Simulation summary

At the DFT (PBEsol) level, orthorhombic CuSe₂ shows a mean density of states in a window of roughly ±0.2 eV centred on E_F of 0.472 states/eV per atom, a G_Hill of 28.97 GPa, a Young's modulus (Voigt–Reuss–Hill average) of 77.59 GPa, a polycrystalline Poisson's ratio ν (Hill average) of 0.339, an aggregate compressional wave velocity V_P of 4.279 km s⁻¹ and a polycrystalline transverse sound velocity of 2.111 km s⁻¹.

At the DFT (PBEsol) level, NiRuSi₄ (space group P4/mmm, #123) shows a mean density of states in a window of roughly ±0.2 eV centred on E_F of 0.352 states/eV per atom, a G_Hill of 49.20 GPa, a Young's modulus (Voigt–Reuss–Hill average) of 134.6 GPa, a single-crystal elastic constant C11 of 223.4 GPa, a single-crystal elastic constant C12 of 120.5 GPa and a single-crystal elastic constant C13 of 155.1 GPa.

At the r2SCAN+SOC level, B2 RhAl (space group Pm-3m) shows a mean density of states in a window of roughly ±0.2 eV centred on E_F of 0.263 states/eV per atom and an average Fermi velocity of 5.846 10⁵ m/s.

According to DFT (PBEsol), B2 PtSc has a mean density of states in a window of roughly ±0.2 eV centred on E_F of 0.605 states/eV per atom, an average Fermi velocity of 7.288 10⁵ m/s, a direction-averaged Drude plasma frequency of 7.333 eV and a directionally averaged resistivity–mean free path product of 7.154 10⁻¹⁶ Ω m².